Computed values

Q: What does r2SCAN give for a (110) slab of Cu₁₂FeAl₃S₁₆ (I4̄3m, #217)?
A: The surface energy γ is 0.60 J/m².

Task: estimate the LDA result for a (201̄) slab of Y₄Mg₃Ir₂ (P2/m, #10).
Answer: surface energy γ 0.92 J/m²

Q: What does r2SCAN+rVV10 give for the (110) surface of Rb2S3 (Cmc21) (ending in Rb over S and S)?
A: The surface energy γ is 0.27 J/m².

Task: estimate the PET-OMat-S (machine-learned potential) result for the (110) surface of CoPdNi2 (P4/mmm) (3.6 Å film).
Answer: surface energy γ 2.00 J/m²

Task: estimate the r2SCAN result for the (213) surface of Ag2BeGeS4 (I-42m) (remark: may be polar).
Answer: surface energy γ 0.50 J/m²

Task: estimate the PBEsol result for the (10-11) surface of NbWFe4 (P63mc).
Answer: surface energy γ 3.43 J/m²

Q: What does SG4 give for a (100) slab of Au₂Cu₂Sn (P4/mbm, #127) (slab thickness = 3.5 Å) (remark: doubtful: it includes the strain energy of another functional's geometry)?
A: The surface energy γ is 1.16 J/m².

Task: estimate the r2SCAN result for a (321) slab of Zr₅AlSn₂ (I4/mcm, #140).
Answer: surface energy γ 1.69 J/m²

Q: What does PBEsol give for a (131) slab of PdPtInPb (Cmcm, #63)?
A: The surface energy γ is 0.86 J/m².

Q: What does PBEsol give for the (11-21) surface of YCuZn4 (P-6m2)?
A: The surface energy γ is 1.44 J/m².

Task: estimate the r2SCAN result for a (210) slab of YZrRu₂ (P4/mmm, #123).
Answer: surface energy γ 2.14 J/m²

Task: estimate the r2SCAN result for a (105) slab of BaPdGe₃ (I4mm, #107).
Answer: surface energy γ 0.86 J/m²

Q: What does r2SCAN give for the (210) surface of WCoP (Pnma) (ending in P over W)?
A: The surface energy γ is 2.02 J/m².

Q: What does r2SCAN give for a (331) slab of Heusler Ni₂NbSn (spin-paired calculation)?
A: The surface energy γ is 1.51 J/m².

Task: estimate the r2SCAN result for a (210) slab of ScPtGa (Pnma, #62).
Answer: surface energy γ 1.39 J/m²

Q: What does r2SCAN give for a (061) slab of Mn₂GaB₂ (Cmmm, #65)?
A: The surface energy γ is 1.46 J/m².

Q: What does r2SCAN+rVV10 give for a (100) slab of Mg₂ZnSeS₂ (Cmc2₁, #36)?
A: The surface energy γ is 0.60 J/m².

Q: What does r2SCAN+rVV10 give for a (102̄) slab of C₆H₈N₄S (P2₁/c, #14)?
A: The surface energy γ is 0.14 J/m².

Task: estimate the r2SCAN result for a (102) slab of FePd₆Au (I4₁/amd, #141).
Answer: surface energy γ 1.43 J/m²

Task: estimate the r2SCAN result for the (331) surface of zinc-blende BP (F-43m) (remark: may be polar).
Answer: surface energy γ 2.42 J/m²

Task: estimate the r2SCAN+rVV10 result for a (0001) slab of KYTe₂ (R3̄m, #166).
Answer: surface energy γ 0.51 J/m²

Q: What does r2SCAN give for a (101) slab of LiUN₂ (I4₁/amd, #141) (terminated by Li over N)?
A: The surface energy γ is 0.98 J/m².

Q: What does WC give for the (100) surface of SrSnS2 (Pmn21) (6.2 Å film) (remark: doubtful: it includes the strain energy of another functional's geometry)?
A: The surface energy γ is 0.87 J/m².

Task: estimate the PET-MAD-S 1.6 (machine-learned potential) result for a (001) slab of Nb₄SbSe₈ (F4̄3m, #216) (slab thickness = 10.6 Å).
Answer: surface energy γ 0.23 J/m²

Q: What does r2SCAN give for the (111) surface of Ba5Sc6O14 (Cmc21)?
A: The surface energy γ is 0.83 J/m².

Q: What does r2SCAN give for a (0001) slab of Ho₂ScHfRe₆Os₂ (P3m1, #156)?
A: The surface energy γ is 2.53 J/m².

Task: estimate the r2SCAN result for the (001) surface of Sc4In2O (I4/mmm) (22.6 Å film).
Answer: surface energy γ 0.78 J/m²

Task: estimate the vdW-DF3-opt2 result for the (10-10) surface of MgYZn (P-62m) (6.4 Å film) (remark: doubtful: it includes the strain energy of another functional's geometry).
Answer: surface energy γ 1.31 J/m²

Q: What does r2SCAN+rVV10 give for the (0001) surface of K3Cu(CN)4 (R3c)?
A: The surface energy γ is 0.31 J/m².

Q: What does PET-OMat-S (machine-learned potential) give for a (101̄0) slab of NbCoP (P6̄2m, #189) (slab thickness = 5.2 Å)?
A: The surface energy γ is 2.30 J/m².

Q: What does r2SCAN give for a (001) slab of Ta₇Mo (C2/m, #12) (terminated by half a layer of Mo over Ta)?
A: The surface energy γ is 2.95 J/m².

Q: What does HSE06 give for a (010) slab of Sc₆As₅Se (C2/m, #12) (slab thickness = 11.5 Å) (remark: doubtful: it includes the strain energy of another functional's geometry)?
A: The surface energy γ is 1.58 J/m².